Task: estimate the DFT (r2SCAN) result for Cd2HgS2Te [Imm2].
Answer: atomic volume 28.5 A^3/atom

Task: estimate the r²SCAN+rVV10 result for Mg3O2(SeO3) [Pnma].
Answer: atomic volume 10.5 A^3/atom

Q: What does DFT (r2SCAN) give for Hf8ON2 [C2/m]?
A: The atomic volume is 16.7 A^3/atom.

Q: What does DFT (PBEsol) give for AgBSe2 [I-42d]?
A: The atomic volume is 18.6 A^3/atom.